- monoclinic Hf6C5 (space group C2/m, monoclinic): DFT (r2SCAN) imaginary part of the interband dielectric function at 0.5 eV 20, imaginary part of the interband dielectric function at 0.75 eV 16, imaginary part of the interband dielectric function at 1 eV 16, imaginary part of the interband dielectric function at 1.25 eV 16, imaginary part of the interband dielectric function at 1.5 eV 13, imaginary part of the interband dielectric function at 2 eV 14
- monoclinic Al2Sc2InYN6 (space group Cm, monoclinic): DFT (r2SCAN) E_f -1.37 eV per atom
- rhombohedral TaTlF6 (space group R-3m, rhombohedral): DFT (LDA) E_f -3.11 eV per atom
- trigonal Ga3Sr3SbSi2O14 (space group P321, trigonal), tungsten-for-antimony substitution: r²SCAN with HSE06 band edges zero-phonon transition energy for hole capture by the q = 0 defect 4.21 eV, reorganisation energy λ for hole capture by a centre of charge 0 1.16 eV, average vibrational quantum for hole capture by a center of charge 0 77 meV, lower bound on the Huang–Rhys factor S for hole capture in charge state 0 15.1, peak photon energy emitted if hole capture by the 0 charge state is radiative 3.05 eV
- spinel NiLi2Ge3O8: r²SCAN+U average Bader volume of Li 3.1 Å3, average Bader volume of Ni 9.0 Å3, average Bader volume of Ge 6.1 Å3, average Bader volume of O 13.0 Å3
- Zr2PtGe2 (space group P4/mbm): DFT (r2SCAN) N(E_F) 0.57 per eV per atom
- tetragonal Pt2Cr (space group I4/mmm, tetragonal): DFT (r2SCAN) rigidity modulus 109 GPa, Young's modulus of elasticity 281 GPa, ν 0.29, D_calc 16.8 g/cc, bulk modulus (K) 222 GPa, elastic anisotropy index Aᵁ 0.28
- rhombohedral Al3PdTi2 (space group R-3m, rhombohedral): DFT (PBEsol) D(E) averaged from about 0.2 eV below to about 0.2 eV above E_F 0.948 states/eV per atom, spin polarization near E_F -9.73 %, maximum atom-resolved spin moment 0.544 μ_B
- Mg6Sn5Bi (space group Immm): DFT (r2SCAN) elastic stiffness C44 4.9 GPa, elastic stiffness C55 11.0 GPa, elastic stiffness C66 13.6 GPa
- ordered Hf0.5Zr0.5O2 (space group Pc, monoclinic), vacant zirconium site neighboring a silicon-for-hafnium substitution, atomically ordered alloy: DFT (r2SCAN) (remark: the host may rearrange around Si_Hf–v_Zr(-1); Si_Hf–v_Zr(-4) may not be converged; Si_Hf–v_Zr can rearrange into a lower defect) trap level E_t − E_v (4−/1−) 0.83 eV
- hexagonal AgLiTe (space group P-6m2, hexagonal): r²SCAN+SOC mean atomic volume 26.1 Å³ per atom
- PuOsGeH2 (space group Cmcm): DFT (r2SCAN) mean atomic volume 12.4 Å³ per atom
- tetragonal Pb3Au (space group I-42m, tetragonal): DFT (r2SCAN) a-axis length 12.12 Å, c-axis length 5.994 Å [observed: a = 11.958, c = 5.878 Å (tetragonal, diffraction)]
- cubic BaO (100) deposited on tetragonal ZnGeAs2 (110), fit 2: r²SCAN+rVV10 work of separation W_sep 0.349 J m-2, shortest interatomic distance across the interface 3.37 Å, interface dipole barrier -1.20 eV
- Ag3ZrF7 (space group Cm), electrons: r²SCAN with spin–orbit coupling S (300 K, doping 1e+18 cm⁻³) -448 μV K⁻¹, S (300 K, doping 1e+19 cm⁻³) -254 μV K⁻¹, S (300 K, doping 1e+20 cm⁻³) -93 μV K⁻¹, S (300 K, doping 1e+21 cm⁻³) -22 μV K⁻¹
- monoclinic Ba2As2O5 (space group P2_1/c, monoclinic): DFT (r2SCAN) average on-site force constant of Ba 95 N/m, average on-site force constant of As 394 N/m, average on-site force constant of O 168 N/m
- ScRh4ZnAl2 (space group P4/mmm): DFT (r2SCAN) ħω_p (intraband, unscreened) 4.00 eV, lowest-energy plasmon 17.72 eV, solar absorptance of an opaque sample 47 %, luminous transmittance of a 10 nm thick film 24 %, hyperbolic bandwidth 0.00 eV, average interband dielectric loss factor ε″ over the 800–2500 nm band 26
- monoclinic C6H10Br2Cl2CuN8 (space group P2_1/c, monoclinic): r²SCAN+rVV10 in-plane hole effective mass 1.0 m_e, density of states effective mass of holes 1.5 m_e, VB effective density of states at 300 K 4.5e+19 cm^-3, spacing between the uppermost valence band and the next one of like spin 0.32 eV, ΔE to VB top of opposite spin 0.44 eV
- zinc monoxide (ZnO), tin-for-zinc substitution neighboring an indium-for-zinc substitution: hybrid DFT (HSE06) trap level E_t − E_v (2+/3+) 1.93 eV, trap depth E_c − E_t (2+/3+) 0.60 eV, trap level E_t − E_v (1+/2+) 1.97 eV, trap depth E_c − E_t (1+/2+) 0.56 eV
- tetragonal BeMgTe2 (space group P4_12_12, tetragonal): r²SCAN+rVV10 mean atomic volume 28.5 Å³ per atom
- rhombohedral BaRbBr3 (space group R3c, rhombohedral): r²SCAN+rVV10 rigidity modulus 4 GPa, Young's modulus of elasticity 10 GPa
- tetragonal Pd3Mn2 (space group I4/mmm, tetragonal): DFT (r2SCAN) ħω_p (intraband, unscreened) 4.00 eV, lowest-energy plasmon 8.65 eV, solar absorptance of an opaque sample 40 %, luminous transmittance of a 10 nm thick film 15 %, average interband dielectric loss factor ε″ over the 800–2500 nm band 31
- orthorhombic Ga3CdRh2 (space group Fmmm, orthorhombic): DFT (PBEsol) mean atomic volume 17.6 Å³ per atom
- monoclinic Ni2Pd3Fe (space group P2/m, monoclinic): BLYP D(E) averaged from about 0.4 eV below to about 0.4 eV above E_F 1.089 states/eV per atom, spin polarization near E_F -56.30 %, maximum atom-resolved spin moment 3.075 μ_B